DFT results

MnZr2TaO8 [C2/m] was studied in r²SCAN+U, where its heat capacity C_v at 50 K equals 31 J/(mol K), its heat capacity C_v at 100 K equals 91 J/(mol K), its heat capacity C_v at 200 K equals 182 J/(mol K), its heat capacity C_v at 298 K equals 229 J/(mol K), its heat capacity C_v at 600 K equals 277 J/(mol K) and its heat capacity C_v at 1000 K equals 292 J/(mol K).
Within r2SCAN meta-GGA, MgZn4Ge [F-43m, No. 216] is found to have a hull distance of 161 meV/atom, an atomization energy per atom of 1.84 eV atom⁻¹, a density of states at the Fermi energy of 0.42 per eV per atom, a bare Sommerfeld coefficient of 5.94 mJ/(mol K²) and a mass density of 6.09 g/cm^3.
Ba7AuSb2O2 [I4/mmm, No. 139] was studied in r²SCAN+rVV10, where its hull distance equals 49 meV/atom, its atomization energy per atom equals 4.17 eV atom⁻¹, its density of states at the Fermi energy equals 0.10 per eV per atom, its bare Sommerfeld coefficient equals 2.9 mJ/(mol K²), its mass density equals 5.91 g/cm^3 and its formation energy per atom including spin-orbit coupling equals -1.615 eV atom⁻¹.
Sr2MgBiSb [Cmc21] was studied in r²SCAN+rVV10, where its S_vib(50 K) equals 39.0 J/(mol K), its S_vib(100 K) equals 94.5 J/(mol K), its S_vib(200 K) equals 169.5 J/(mol K), its S_vib(298 K) equals 217.0 J/(mol K), its S_vib(600 K) equals 302.5 J/(mol K) and its S_vib(1000 K) equals 366.0 J/(mol K).
Ni9BiSb2O3 [P-3m1] (+3.6% shear strain between [0001] and [1-100]) was studied in PBEsol+DMFT, where its coefficient of the T-linear term in the electronic heat capacity equals 61.29 mJ/(mol K²).
Within r2SCAN meta-GGA, Ta5Nb2Pt [C2/m, No. 12] is found to have a hull distance of 68 meV/atom, an atomization energy per atom of 7.48 eV atom⁻¹, a density of states at the Fermi energy of 0.77 per eV per atom, a bare Sommerfeld coefficient of 14.48 mJ/(mol K²), a mass density of 15.23 g/cm^3 and a formation energy per atom including spin-orbit coupling of -0.192 eV atom⁻¹.
Zr2NbBi [P4/mmm, No. 123] was studied in r2SCAN meta-GGA, where its hull distance equals 70 meV/atom, its atomization energy per atom equals 5.27 eV atom⁻¹, its density of states at the Fermi energy equals 0.58 per eV per atom, its bare Sommerfeld coefficient equals 5.52 mJ/(mol K²), its mass density equals 9.16 g/cm^3 and its formation energy per atom including spin-orbit coupling equals -0.218 eV atom⁻¹.
BaPd2InGe [P4/nmm, No. 129] was studied in r2SCAN meta-GGA, where its hull distance equals 24 meV/atom, its atomization energy per atom equals 4.00 eV atom⁻¹, its density of states at the Fermi energy equals 0.62 per eV per atom, its bare Sommerfeld coefficient equals 7.30 mJ/(mol K²) and its mass density equals 7.90 g/cm^3.
Within r2SCAN meta-GGA, Ti4Ni15Zn [P4/mmm, No. 123] is found to have a hull distance of 1 meV/atom, an atomization energy per atom of 4.90 eV atom⁻¹, a density of states at the Fermi energy of 0.25 per eV per atom, a bare Sommerfeld coefficient of 12.0 mJ/(mol K²) and a mass density of 8.35 g/cm^3.
AgCO3 [C2/c, No. 15] was studied in r2SCAN meta-GGA, where its S_vib(50 K) equals 11.0 J/(mol K), its S_vib(100 K) equals 33.0 J/(mol K), its S_vib(200 K) equals 72.0 J/(mol K), its S_vib(298 K) equals 101.5 J/(mol K), its S_vib(600 K) equals 167.0 J/(mol K) and its S_vib(1000 K) equals 223.5 J/(mol K).
Ba4P [Fdd2] was studied in r²SCAN+rVV10, where its hull distance equals 43 meV/atom, its atomization energy per atom equals 3.08 eV atom⁻¹, its density of states at the Fermi energy equals 0.25 per eV per atom, its bare Sommerfeld coefficient equals 2.90 mJ/(mol K²) and its mass density equals 3.59 g/cm^3.
Within r²SCAN+rVV10, CaCuMnTe3 [P21/m, No. 11] is found to have a hull distance of 82 meV/atom, an atomization energy per atom of 3.67 eV atom⁻¹, a density of states at the Fermi energy of 0.38 per eV per atom, a bare Sommerfeld coefficient of 5.40 mJ/(mol K²), a mass density of 5.89 g/cm^3 and a formation energy per atom including spin-orbit coupling of -0.778 eV atom⁻¹.
Within r²SCAN+rVV10, Ba8NiAg2 [C2/m, No. 12] is found to have a hull distance of 51 meV/atom, an atomization energy per atom of 2.68 eV atom⁻¹, a density of states at the Fermi energy of 0.69 per eV per atom, a bare Sommerfeld coefficient of 17.9 mJ/(mol K²) and a mass density of 4.20 g/cm^3.
Cu3Pd3In2SnSb [Pm, No. 6] was studied in PBEsol+DMFT, where its coefficient of the T-linear term in the electronic heat capacity equals 6.63 mJ/(mol K²).
Within r2SCAN meta-GGA, ScNi4Al3 [R-3m, No. 166] is found to have a hull distance of 27 meV/atom, an atomization energy per atom of 4.80 eV atom⁻¹, a density of states at the Fermi energy of 0.43 per eV per atom, a bare Sommerfeld coefficient of 8.08 mJ/(mol K²) and a mass density of 5.91 g/cm^3.
Within PET-OMAD-S (machine-learned potential), GaAl3P3As [Pm, No. 6] is found to have a lowest ω_opt(Γ) (< 0 if imaginary) of 72.10 1/cm, a mean coefficient of linear thermal expansion at room temperature of 3.732 ppm/°C, a Gruneisen gamma at room temperature of 0.513, a C_p(300 K) of 171.60 J/(mol K) and an entropy at 298.15 K of 194.72 J/(mol K).
A (0001) film of Pt2Au (about 14 Å thick ({111} on the underlying cubic axes), with Pd for the outermost Pt) was studied in PBEsol+DMFT, where its coefficient of the T-linear term in the electronic heat capacity equals 7.107 mJ/(mol K²).
NbWO4 [Pm, No. 6] was studied in PBEsol+DMFT, where its coefficient of the T-linear term in the electronic heat capacity equals 3.690 mJ/(mol K²).
Eu3Sc2O7 [Cmc21, No. 36] was studied in r2SCAN meta-GGA, where its hull distance equals 0.0 meV/atom, its atomization energy per atom equals 6.36 eV atom⁻¹, its density of states at the Fermi energy equals 0.98 per eV per atom, its bare Sommerfeld coefficient equals 27.6 mJ/(mol K²) and its mass density equals 6.68 g/cm^3.
Na3Li2AlF9 [P-3m1, No. 164] was studied in r2SCAN meta-GGA, where its hull distance equals 71 meV/atom, its atomization energy per atom equals 4.24 eV atom⁻¹, its density of states at the Fermi energy equals 0.15 per eV per atom, its bare Sommerfeld coefficient equals 5.4 mJ/(mol K²) and its mass density equals 2.93 g/cm^3.
amorphous In19.8Sn11.4Zr5.5O63.4 was studied in r²SCAN+rVV10 (remark: a learned potential made the glass), where its vibrational entropy S_vib at room temperature equals 2.53 k_B per atom and its energy of zero-point motion equals 64.1 meV/atom.
Sr2Ga3Ge [Pmm2] was studied in r2SCAN meta-GGA, where its hull distance equals 5 meV/atom, its atomization energy per atom equals 3.31 eV atom⁻¹, its density of states at the Fermi energy equals 0.26 per eV per atom, its bare Sommerfeld coefficient equals 3.66 mJ/(mol K²) and its mass density equals 5.02 g/cm^3.
Within r2SCAN meta-GGA, La4MnOS6 [P63mc, No. 186] is found to have a heat capacity C_v at 50 K of 85 J/(mol K), a heat capacity C_v at 100 K of 179 J/(mol K), a heat capacity C_v at 200 K of 254 J/(mol K), a heat capacity C_v at 298 K of 277 J/(mol K), a heat capacity C_v at 600 K of 294 J/(mol K) and a heat capacity C_v at 1000 K of 298 J/(mol K).
Within PBEsol+DMFT, TaMoW6 [Cmmm, No. 65] is found to have a coefficient of the T-linear term in the electronic heat capacity of 8.896 mJ/(mol K²).
Within r2SCAN meta-GGA, Li8NbO6 [P-1] is found to have a S_vib(50 K) of 4 J/(mol K), a S_vib(100 K) of 32 J/(mol K), a S_vib(200 K) of 123 J/(mol K), a S_vib(298 K) of 216 J/(mol K), a S_vib(600 K) of 434 J/(mol K) and a S_vib(1000 K) of 614 J/(mol K).
Within r2SCAN meta-GGA, SrN2 [I4/mmm, No. 139] is found to have a heat capacity C_v at 50 K of 12.3 J/(mol K), a heat capacity C_v at 100 K of 33.0 J/(mol K), a heat capacity C_v at 200 K of 53.7 J/(mol K), a heat capacity C_v at 298 K of 60.6 J/(mol K), a heat capacity C_v at 600 K of 68.4 J/(mol K) and a heat capacity C_v at 1000 K of 72.0 J/(mol K).
amorphous Si70Mg30 oxynitride with 60% N was studied in r²SCAN+rVV10 (remark: a learned potential made the glass), where its vibrational entropy S_vib at room temperature equals 1.49 k_B per atom and its energy of zero-point motion equals 101 meV/atom.
LiRh2Ge [Fm-3m, No. 225] was studied in PBEsol+DMFT, where its coefficient of the T-linear term in the electronic heat capacity equals 2.712 mJ/(mol K²).
Within PET-OMAD, anharmonic (SCPH), at 300 K, on a structure that the potential relaxed and DFT didn't, Li2AgAl2 [R-3m, No. 166] (temperature: 300) is found to have an equilibrium volume at room temperature (SCPH, MLIP) of 15.42 Å³/atom and a vibrational entropy at 300 K by SCPH in a learned potential of 129.5 J/(mol K).
Hf4NbN5 [I4/m, No. 87] was studied in r2SCAN meta-GGA, where its hull distance equals 47 meV/atom, its atomization energy per atom equals 7.34 eV atom⁻¹, its density of states at the Fermi energy equals 0.22 per eV per atom, its bare Sommerfeld coefficient equals 5.3 mJ/(mol K²), its mass density equals 12.72 g/cm^3 and its formation energy per atom including spin-orbit coupling equals -1.750 eV atom⁻¹.
Within r²SCAN+U, quasi-harmonic to first order, at constant pressure, with the electrons' part, if any, Mn3Cr2Ge3O12 [Ia-3d] is found to have an isobaric heat capacity Cp at room temperature from r2SCAN with a Hubbard U correction of 378 J/(mol K).
V3Ag [Cmmm] was studied in r2SCAN meta-GGA, where its hull distance equals 147 meV/atom, its atomization energy per atom equals 4.07 eV atom⁻¹, its density of states at the Fermi energy equals 0.93 per eV per atom, its bare Sommerfeld coefficient equals 8.80 mJ/(mol K²) and its mass density equals 7.53 g/cm^3.